First-principles data

Q: What does r2SCAN+rVV10 give for triclinic C<sub>24</sub>H<sub>20</sub>N<sub>4</sub>O<sub>4</sub> [P-1]?
A: The shear modulus μ is 6.6 GPa, the elastic modulus (E) is 17.5 GPa, the Poisson's ratio is 0.33, the volumetric mass density is 1.49 g cm⁻³, the inverse volume compressibility is 13.9 GPa and the universal anisotropy index A^U is 5.1.

Q: What does r²SCAN give for Ba2Au2SnP [P-6m2]?
A: The shear modulus μ is 24.8 GPa, the elastic modulus (E) is 64.5 GPa, the Poisson's ratio is 0.30, the volumetric mass density is 7.79 g cm⁻³, the inverse volume compressibility is 51.8 GPa and the universal anisotropy index A^U is 0.26.